We ran r2SCAN+rVV10 on manganese iodide in P-3m1, no. 164 and found that its cell volume V is 100.1 Å³, its number of formula units Z is 1 and its volume per atom is 33.35 Å³.
When Y3PtGe2 in Pnma, no. 62 is calculated with r2SCAN, the cell volume V is 563.0 Å³ and the number of atoms in the cell is 24.
When rock-salt lead(II) telluride in Fm-3m, no. 225 is calculated with revTPSS, the cell volume V (Z = 4) is 273.1 Å³.
We ran r2SCAN on Nb3Co2Si in Fd-3m, no. 227 and found that its cell volume V is 1383 Å³ and its number of formula units Z is 16.
When Ca2LaAu3 in P4/mmm, no. 123 is calculated with r2SCAN, the cell volume V is 148.0 Å³ and the number of formula units Z is 1.
When RuZn2Pd in Cmmm, no. 65 is calculated with PBEsol, the cell volume V is 107.3 Å³ and the number of atoms in the cell is 8.
When SiSn in P-6m2 is calculated with PET-OMAD-S (machine-learned potential), the cell volume V (4 atoms) is 107.4 Å³.
We ran MACE-MPA-0 (machine-learned potential) on Si3Ge2Sn in P3m1, no. 156 and found that its cell volume V (Z = 1) is 141.2 Å³.
When V8NiPd2Pt in C2/m, no. 12 is calculated with vdW-DF2, the cell volume V (Z = 2) is 349.3 Å³.
We ran r2SCAN on In3GaN4 in R-3m, no. 166 and found that its cell volume V (hexagonal axes) is 283.3 Å³ and its number of formula units Z is 3.
We ran WC on GaB2P3 in P3m1, no. 156 and found that its cell volume V is 85.85 Å³ and its number of formula units Z is 1.
When B19 TiPd is calculated with r2SCAN0, the cell volume V is 61.96 Å³ and the number of atoms in the cell is 4.
When Tb2SnSe4 in P2/m, no. 10 is calculated with r2SCAN+rVV10, the cell volume V is 202.3 Å³ and the number of atoms in the cell is 7.
When La2Ir4GeSi3 in P-4m2, no. 115 is calculated with N12, the cell volume V (10 atoms) is 173.1 Å³.
When NbWCN in Pmm2 is calculated with PET-OMat-S (machine-learned potential), the cell volume V is 43.43 Å³ and the number of formula units Z is 1.
We ran r2SCAN+U+rVV10 on nickel chromate in R-3, no. 148 and found that its cell volume V (hexagonal axes) is 436.3 Å³, its number of formula units Z is 6 and its volume per atom is 12.12 Å³.